First-principles data

Calculations on MgSn4Se5 in I4/m with LAK (remark: doubtful) yield a hole effective mass m_h* harmonically averaged over directions of 0.340 m_e.
Calculations on Ba4AgAuO6 in Cmcm (at 15 GPa) with r2SCAN yield a hole effective mass m_h* harmonically averaged over directions of 0.645 m_e.
Calculations on BaAgCrTe3 in P21/m with HISS yield a hole effective mass m_h* harmonically averaged over directions of 0.303 m_e and a largest atomic spin magnetic moment of 3.499 μB.
Calculations on NaMgZnBO3Br2 in R3 with LDA+U (remark: doubtful) yield a hole effective mass m_h* harmonically averaged over directions of 2.879 m_e.
With r2SCAN, we obtain for Mg2Pb3S3Se2 in R-3m a hole effective mass m_h* harmonically averaged over directions of 0.267 m_e.
Calculations on In3GaAl2P6 in Cm with SCAN+rVV10 yield a hole effective mass m_h* harmonically averaged over directions of 0.265 m_e.
Calculations on ordered BeGeP0.5As1.5 in C2 with LDA yield a hole effective mass m_h* harmonically averaged over directions of 0.182 m_e.
Calculations on YGaAl2N4 in Pmm2 with r²SCAN+SOC yield a hole effective mass m_h* harmonically averaged over directions of 1.558 m_e.
Calculations on MgZn5Se6 in R32 with r2SCAN yield a hole effective mass m_h* harmonically averaged over directions of 0.297 m_e and a median of the energy distribution of optical transitions of 5.476 eV.
Calculations on Kr (krypton) in Fm-3m with r²SCAN+D3(BJ) (remark: doubtful) yield a hole effective mass m_h* harmonically averaged over directions of 2.061 m_e.
Calculations on Te2AsPSe in C2/m with SCAN+rVV10 yield a hole effective mass m_h* harmonically averaged over directions of 0.256 m_e.
With r2SCAN, we obtain for Sr2PbS3 in P-3m1 a hole effective mass m_h* harmonically averaged over directions of 0.506 m_e.
With mTASK, we obtain for ordered Zn0.5Hg0.5SiO3 in R3 a hole effective mass m_h* harmonically averaged over directions of 1.618 m_e.
With TASK, we obtain for NiAs-type barium oxide (at 8 GPa) (remark: doubtful) a hole effective mass m_h* harmonically averaged over directions of 1.058 m_e.
Calculations on Ge2PtSe2S4 in Cm with r²SCAN+rVV10 yield a hole effective mass m_h* harmonically averaged over directions of 0.542 m_e, a maximum zone-centre phonon frequency ω_max of the modelled cell of 352.6 1/cm and a mixing energy relative to Ge2PtS6 and Ge2PtSe6 in the C2/m structure of 12.56 meV/atom.
Calculations on TaSe2H in R3m with r²SCAN+D3(BJ) yield a hole effective mass m_h* harmonically averaged over directions of 0.931 m_e.